formula & space group & case & functional & result \\
\hline
ZrNiRuZn & Pmmm & - & r²SCAN & Zr 4d contribution to N(E_F) in states per eV per Zr atom 0.22; Ni 3d contribution to N(E_F) in states per eV per Ni atom 0.14; Ru 4d contribution to N(E_F) in states per eV per Ru atom 0.12; Zn 3d contribution to N(E_F) in states per eV per Zn atom 0.009 \\
C6HN2OS4 & Fdd2 & - & HSE & computed bandgap E_g for a single spin orientation 1.83 eV \\
WNi9Si2 & P4/mmm & - & r²SCAN & DOS at E_F 0.72 per eV per atom \\
Sc2Pt9Au & P4/mmm & - & r²SCAN & C_abs/V of a small sphere in water (400–700 nm) 12 μm²/μm³; C_abs/V of a small sphere in water (700–1350 nm) 4.8 μm²/μm³ \\
Ho2Au2In & P4/mbm & - & r²SCAN & colour parameter L* 78; redness (a*) 12; colour coordinate C* (CIELAB) 13 \\
CaRhB4 & Cmmm & - & r²SCAN & elastic stiffness constant C11 453 GPa; elastic stiffness constant C12 65.9 GPa; elastic stiffness constant C13 92.4 GPa; elastic stiffness constant C22 438 GPa; elastic stiffness constant C23 94.7 GPa; elastic stiffness constant C33 364 GPa \\
SrCa2MnBr8 & P2/m & - & r2SCAN+U+rVV10 & formation energy from the elements -2.03 eV atom⁻¹ \\
BeSiAsP & Cc & (110)-oriented surface, As termination above Be and, on the other side, Be termination above As & r²SCAN & mean E_surf 1.39 J m⁻²; average tensile surface stress (τ_11 + τ_22)/2 2.7 N/m \\
K5HBr4 & I4/mmm & - & HSE & computed minimum direct energy gap 4.73 eV; computed band gap including spin-orbit coupling 4.29 eV \\
Fr3CsBr4F4 & Amm2 & - & GGA-PBEsol & lowest Γ-point phonon frequency excluding acoustic modes (imaginary reported as negative) 28.01 1/cm \\
BaAu2GeTe2Se2 & C2 & - & r2SCAN+rVV10 shifted to the HSE06 gap & computed optical absorption onset relative to E_g 0.02 eV; lowest photon energy with direct absorption coefficient α_dir ≥ 10 μm⁻¹ 1.89 eV; direct absorption coefficient at 589 nm 16 per μm; ideal solar conversion efficiency of a 0.5 micron thick PV cell without phonon-assisted absorption 24.1 % \\
Sr3NbV2O9 & P2 & - & r2SCAN+U & m_e* 12.00 m_0 \\
Na3LaS3 & R-3 & - & r2SCAN+rVV10 & in-plane (ab) hole effective mass 5.3 m_0; m_h* along c 0.84 m_0 \\
Ba2YInSe5 & Cmc21 & at 600 kelvin & r2SCAN+rVV10 & κ_ph ∥ a 1.5 W/m·K; phonon thermal conductivity along b 0.57 W/m·K; κ_L,c 0.71 W/m·K \\
Sc3Hf5N8 & R-3m & - & r²SCAN & theoretical density 10.31 g/cc; energy relative to competing phases 1 meV/atom; E_coh 7.24 eV atom⁻¹; DOS at the Fermi level 0.23 per eV per atom \\
ScFe2CoC & P4/mmm & - & r²SCAN & compression modulus 140 GPa \\